{"formula": "PdIrLa₄Te₂", "sg": "P2/m", "xc": "r2SCAN+rVV10", "total spin magnetic moment with spin-orbit coupling [μB per formula unit]": 0.29}
{"formula": "La₈Sb₃As₃", "sg": "C2", "xc": "r2SCAN+rVV10", "total spin magnetic moment with spin-orbit coupling [μB per formula unit]": 1.72}
{"formula": "Sn₃Sr₅F", "sg": "I4/mcm", "xc": "r2SCAN", "total spin magnetic moment with spin-orbit coupling [μB per formula unit]": 0.80}
{"formula": "Au₂La₆N", "sg": "P2₁/c", "xc": "r2SCAN", "total spin magnetic moment with spin-orbit coupling [μB per formula unit]": 0.75}
{"formula": "La3Co7Pt2", "sg": "R-3m", "xc": "r2SCAN", "total spin magnetic moment with spin-orbit coupling [μB per formula unit]": 1.82}
{"formula": "V₂PaThO₈", "sg": "I-4", "xc": "r2SCAN+U", "total spin magnetic moment with spin-orbit coupling [μB per formula unit]": 2.99}